HSE06 hybrid DFT gives half-Heusler NbIrGe [F-43m] a unit-cell volume of 212.0 Å³ and a number of atoms in the cell of 12.

r²SCAN+U predicts that triclinic Na6Fe3(PO4)4 [P-1] has a unit-cell volume of 328.6 Å³ and a number of formula units Z of 1.

MS-B86bl predicts that trigonal In2BP2Sb [P3m1] has a unit-cell volume of 143.4 Å³ and a number of atoms in the cell of 6.

rev-vdW-DF2 predicts that trigonal Pd3SeS3Te2 [P3m1] has a unit-cell volume of 178.6 Å³, a number of formula units Z of 1 and a volume per atom of 19.84 Å³.